DFT results

hexagonal AgPd$_{5}$Mg$_{3}$ (P6$_{3}$/mcm, hexagonal) was studied in r²SCAN, where its reflectance (450 nm) equals 53 %, its reflectance (550 nm) equals 58 %, its reflectance (633 nm) equals 58 % and its reflectance (650 nm) equals 59 %.
Within r²SCAN, SrCuZn2Al (Imm2) is found to have a reflectance (450 nm) of 63 %, a reflectance (550 nm) of 69 %, a reflectance (633 nm) of 73 % and a reflectance (650 nm) of 73 %.
monoclinic MoHS (P2$_{1}$/m, monoclinic) was studied in r²SCAN+rVV10, where its reflectance (450 nm) equals 31 %, its reflectance (550 nm) equals 32 %, its reflectance (633 nm) equals 32 % and its reflectance (650 nm) equals 32 %.
tetragonal AlCuPd$_{2}$ (P4/mmm, tetragonal) was studied in r²SCAN, where its reflectance (450 nm) equals 57 %, its reflectance (550 nm) equals 61 %, its reflectance (633 nm) equals 63 % and its reflectance (650 nm) equals 63 %.
Within r²SCAN, tetragonal PtNi$_{3}$La$_{2}$As$_{4}$ (P-4m2, tetragonal) is found to have a reflectance (450 nm) of 44 %, a reflectance (550 nm) of 44 %, a reflectance (633 nm) of 46 % and a reflectance (650 nm) of 47 %.
Within r²SCAN, orthorhombic AlZn$_{2}$Au$_{2}$ (Pmmn, orthorhombic) is found to have a reflectance (450 nm) of 57 %, a reflectance (550 nm) of 75 %, a reflectance (633 nm) of 81 % and a reflectance (650 nm) of 82 %.
Within r²SCAN, tetragonal Ag$_{4}$CuPd$_{4}$ (I4/mmm, tetragonal) is found to have a reflectance (450 nm) of 51 %, a reflectance (550 nm) of 57 %, a reflectance (633 nm) of 60 % and a reflectance (650 nm) of 61 %.
Within r²SCAN, orthorhombic NiFe (Pmma, orthorhombic) is found to have a reflectance (450 nm) of 63 %, a reflectance (550 nm) of 63 %, a reflectance (633 nm) of 59 % and a reflectance (650 nm) of 58 %.
Within r²SCAN, LaAgZn3 (Cmcm) is found to have a reflectance (450 nm) of 56 %, a reflectance (550 nm) of 61 %, a reflectance (633 nm) of 58 % and a reflectance (650 nm) of 60 %.
tetragonal Hg$_{2}$La$_{3}$ (I4/mmm, tetragonal) was studied in r²SCAN, where its reflectance (450 nm) equals 61 %, its reflectance (550 nm) equals 66 %, its reflectance (633 nm) equals 65 % and its reflectance (650 nm) equals 64 %.
Within r²SCAN, Ti2TaBi (P4/mmm) is found to have a reflectance (450 nm) of 50 %, a reflectance (550 nm) of 54 %, a reflectance (633 nm) of 52 % and a reflectance (650 nm) of 53 %.
Within r²SCAN, hexagonal Al$_{3}$In$_{2}$RhY$_{3}$ (P-62m, hexagonal) is found to have a reflectance (450 nm) of 45 %, a reflectance (550 nm) of 47 %, a reflectance (633 nm) of 54 % and a reflectance (650 nm) of 53 %.
Within r²SCAN, monoclinic ordered Ta$_{0.5}$Nb$_{0.5}$Sb$_{2}$ (Cm, monoclinic) is found to have a reflectance (450 nm) of 51 %, a reflectance (550 nm) of 48 %, a reflectance (633 nm) of 49 % and a reflectance (650 nm) of 49 %.
cubic Zn$_{6}$PtRhBa$_{2}$ (Fm-3m, cubic) was studied in r²SCAN, where its reflectance (450 nm) equals 45 %, its reflectance (550 nm) equals 36 %, its reflectance (633 nm) equals 35 % and its reflectance (650 nm) equals 35 %.
cubic SnPdAu$_{2}$ (F-43m, cubic) was studied in r²SCAN, where its reflectance (450 nm) equals 54 %, its reflectance (550 nm) equals 53 %, its reflectance (633 nm) equals 49 % and its reflectance (650 nm) equals 49 %.
cubic Tb$_{3}$SiBr$_{3}$ (I4$_{1}$32, cubic) was studied in r²SCAN+rVV10, where its reflectance (450 nm) equals 19 %, its reflectance (550 nm) equals 25 %, its reflectance (633 nm) equals 26 % and its reflectance (650 nm) equals 27 %.
Within r²SCAN, tetragonal Al$_{3}$ZnAg$_{4}$ (I4/mmm, tetragonal) is found to have a reflectance (450 nm) of 71 %, a reflectance (550 nm) of 75 %, a reflectance (633 nm) of 79 % and a reflectance (650 nm) of 80 %.
tetragonal TiMgY$_{2}$N (P4/mmm, tetragonal) was studied in r²SCAN, where its reflectance (450 nm) equals 47 %, its reflectance (550 nm) equals 45 %, its reflectance (633 nm) equals 45 % and its reflectance (650 nm) equals 45 %.
Within r²SCAN, tetragonal Pt$_{3}$Ti$_{2}$Mg (P4/mmm, tetragonal) is found to have a reflectance (450 nm) of 49 %, a reflectance (550 nm) of 56 %, a reflectance (633 nm) of 62 % and a reflectance (650 nm) of 62 %.
Within r²SCAN, tetragonal Sn$_{4}$Pt$_{3}$NiLa$_{2}$ (P-4m2, tetragonal) is found to have a reflectance (450 nm) of 38 %, a reflectance (550 nm) of 52 %, a reflectance (633 nm) of 50 % and a reflectance (650 nm) of 51 %.
Y6C2TeSe3 (C2/m) was studied in r²SCAN, where its reflectance (450 nm) equals 28 %, its reflectance (550 nm) equals 25 %, its reflectance (633 nm) equals 26 % and its reflectance (650 nm) equals 25 %.
Within r²SCAN, orthorhombic Pd$_{5}$BaGe$_{3}$ (Cmcm, orthorhombic) is found to have a reflectance (450 nm) of 50 %, a reflectance (550 nm) of 55 %, a reflectance (633 nm) of 56 % and a reflectance (650 nm) of 56 %.
orthorhombic Rh$_{5}$NiTa$_{6}$ (Immm, orthorhombic) was studied in r²SCAN, where its reflectance (450 nm) equals 56 %, its reflectance (550 nm) equals 60 %, its reflectance (633 nm) equals 56 % and its reflectance (650 nm) equals 56 %.
Within r²SCAN, cubic CuPd$_{2}$Sc (Fm-3m, cubic) is found to have a reflectance (450 nm) of 45 %, a reflectance (550 nm) of 46 %, a reflectance (633 nm) of 41 % and a reflectance (650 nm) of 40 %.